DFT results

With r2SCAN+rVV10, we obtain for lanthanum monotelluride (100) (Fm-3m) on top of Sr4As2O(101) (I4/mmm) a shortest nearest-neighbor distance across the interface of 3.08 Å and an interface dipole potential of 1.28 eV. With DFT (LDA), we obtain for Ag2CdSnTeS2Se (Cm, No. 8) a calculated electronic band gap of 0.00 eV. Calculations on Hf2InN (R-3m, No. 166) with DFT (r2SCAN) yield an unsigned quadrupole coupling constant (QCC) of In of 452 MHz, a highest In NQR frequency of 75.4 MHz, an EFG V_zz (N) of -0.06 ×10²¹ V/m², a η_Q(N) of 0.00, an unsigned quadrupole coupling constant (QCC) of N of 0.028 MHz and a highest N NQR frequency of 0.021 MHz. With r2SCAN+U, we obtain for CoMnAs2O6 (C2/c, No. 15) a bulk modulus B of 61 GPa. With r2SCAN+rVV10, we obtain for HoUSe4 (C2/m) an in-plane m_e* of 5.4 m_e, an electron effective mass for density of states calculations of 6.4 m_e, an effective density of states at the conduction band edge at room temperature of 4e+20 per cm³, an energy offset of the next same-spin conduction band of 0.03 eV, a m_h of 1.1 m_e and an in-plane hole mass of 0.86 m_e. With DFT (r2SCAN), we obtain for Sc2GaSi (P21/m, No. 11) a calculated electronic band gap of 0.00 eV. Calculations on BaMg2P2 (P-3m1) with derived from diffusion Monte Carlo on cohesion (with LDA's fixed nodes) and from the RPA on formation and cohesion (on r2SCAN's orbitals) yield a RPA underestimation of the cohesive energy of 0.07 eV/atom. Calculations on YFeRhSi2 (I-4m2, No. 119) with DFT (r2SCAN) yield a mean Bader charge on yttrium atoms of 1.75 e, a mean Bader charge on iron atoms of -0.18 e, a mean Bader charge on rhodium atoms of -1.40 e and a mean Bader charge on silicon atoms of -0.08 e. Calculations on CrRu2Zn (Fm-3m, No. 225) (P = 10 GPa) with DFT (r2SCAN) yield a wavenumber of the lowest-lying optical phonon at the Brillouin zone centre (negative if imaginary) of 105.9 cm-1. With PBEsol with spin–orbit coupling, we obtain for LaTe2 (Pma2) a superconducting pairing gap of 0.15 meV, a relative spread of the superconducting gap of 130 %, a London penetration depth λ_L of 55 nm, a superconducting coherence length of 960 nm, a γ (with electron-phonon mass enhancement) of 2.3 mJ/(K² mol of formula units) and a sum of the spin-up and spin-down DOS at the Fermi energy of 0.21 per eV per atom. Calculations on ScRuSn2 (I4/mmm, No. 139) with DFT (r2SCAN) yield a bare plasma frequency ω_pl of 4.97 eV, a v_F,rms of 6.96 ×10⁵ m/s, a ρ_0 × λ of 15.0 ×10⁻¹⁶ Ω m², a minimum plasma energy ħω_p of 4.90 eV, an ω_p,max of 5.11 eV and a best-axis ρλ of 12.7 ×10⁻¹⁶ Ω m². Calculations on PSeCl (C2/m, No. 12) with r2SCAN+rVV10 yield an effective mass of holes at 4° to the bc-plane normal of 1.1 m_e, an effective mass of holes in the b direction of 4.1 m_e and an effective hole mass along a direction tilted 4° from the c axis of 5.9 m_e.